DFT results

compound & space group & functional & remark & result \\
\hline
WMo2Cr & P4/mmm & PBEsol & - & unit cell volume 57.83 Å³; number of atoms in the cell 4; volume per atom 14.46 Å³ \\
KSiON & Pca21 & r²SCAN & - & unit cell volume 215.8 Å³; number of formula units Z 4; volume per atom 13.49 Å³ \\
CsNaS & P4/nmm & r2SCAN+rVV10 & - & unit cell volume 177.1 Å³; number of atoms in the cell 6; volume per atom 29.51 Å³ \\
Pr2NBrCl2 & Ibam & r2SCAN+rVV10 & - & unit cell volume 604.1 Å³; number of formula units Z 4 \\
Sm2MnO4 & I4/mmm & r2SCAN+U & - & volume of the conventional unit cell 191.9 Å³; number of atoms in the cell 14 \\
CaTe2O7 & Imma & r²SCAN & - & cell volume V (40 atoms) 533.6 Å³ \\
Ge3Sn2C3 & P3m1 & rev-vdW-DF2 & - & unit cell volume (8 atoms) 130.3 Å³ \\
TaPt & P4/nmm & r2SCAN+D3(BJ) & - & unit cell volume 65.95 Å³; number of atoms in the cell 4; volume per atom 16.49 Å³ \\
In4SeS3 & Cm & PET-MAD-S 1.6+D3(BJ) (machine-learned potential) & - & unit-cell volume (16 atoms) 434.6 Å³ \\
AgCu2In & P3m1 & PW91 & - & conventional cell volume 192.9 Å³; number of atoms in the cell 12 \\
Ba3SrIr2O8 & Amm2 & SevenNet-l3i5 (machine-learned potential) & - & unit cell volume (28 atoms) 435.7 Å³ \\
V3Al & P4/mmm & PBEsol & - & conventional cell volume 53.63 Å³; number of formula units Z 1; volume per atom 13.41 Å³ \\
YScCo2Ga10 & Pmmm & LDA & - & unit cell volume 217.8 Å³; number of atoms in the cell 14 \\
C8H6Cd2I4N4 & P21/c & r2SCAN+rVV10 & - & unit cell volume (48 atoms) 779.5 Å³ \\
CaMg5Al2 & C2/m & r²SCAN & - & volume of the unit cell 370.1 Å³; number of formula units Z 2 \\
TiB (titanium monoboride) & Pnma & BEEF-vdW & - & unit cell volume 84.96 Å³; number of atoms in the cell 8 \\
Mo4Ga3Al17 & R32 & r²SCAN & - & unit cell volume (hexagonal axes) 1094 Å³; number of formula units Z 3 \\
GaAl5N3As3 & P3m1 & MACE-MPA-0 (machine-learned potential) & - & cell volume V 192.3 Å³; number of formula units Z 1 \\
TiGeNbTe4 & Pm & r2SCAN+rVV10 & - & unit cell volume 181.7 Å³; number of formula units Z 1; volume per atom 25.96 Å³ \\
ZnTiF6 (zinc fluorotitanate) & R-3 & PBEsol & doubtful: two programs disagree under PBEsol & unit cell volume (hexagonal axes) 330.1 Å³; number of formula units Z 3 \\
HfSeH2 & R3m & MACE-MPA-0 (machine-learned potential) & - & unit cell volume (hexagonal axes, Z = 3) 142.5 Å³; volume per atom 11.87 Å³ \\
Al9O & P3m1 & r2SCAN+rVV10 & - & conventional cell volume (10 atoms) 148.2 Å³ \\
Ba2ZrSnO6 & P4/mmm & rigid-ion Morse (force field) & - & volume of the unit cell 144.1 Å³; number of atoms in the cell 10; volume per atom 14.41 Å³ \\
GaB2P3 & P3m1 & TM & - & volume of the conventional unit cell 84.33 Å³; number of atoms in the cell 6 \\
Heusler Co2MnSi & - & PET-OMATPES (a learned potential that was trained on r2SCAN), at its own relaxed structure and not DFT's & - & unit cell volume 173.9 Å³; number of formula units Z 4 \\
W2Ti2S7Se & P3m1 & r2SCAN+D3(BJ) & - & cell volume V 225.9 Å³; number of formula units Z 1 \\
Y3ScO6 & P3m1 & MACE-MPA-0 (machine-learned potential) & - & unit cell volume 132.5 Å³; number of formula units Z 1 \\
GeSi2C2Sn & P3m1 & PBE & - & volume of the conventional unit cell 95.29 Å³; number of formula units Z 1; volume per atom 15.88 Å³ \\
Na2ScPaSe4 & P2/m & r²SCAN & - & volume of the conventional unit cell 197.0 Å³; number of formula units Z 1 \\
In3AlP4 & P-43m & r²SCAN & - & cell volume 194.4 Å³; number of formula units Z 1; volume per atom 24.30 Å³ \\
LuScNb2Si2 & Pmma & PBEsol & - & unit cell volume (12 atoms) 223.7 Å³; volume per atom 18.64 Å³ \\
Ni8Sn & I4/mmm & HSE03 & doubtful: it relaxed to a cell whose proportions differ from the given one's by over 8% & cell volume 216.9 Å³; number of atoms in the cell 18 \\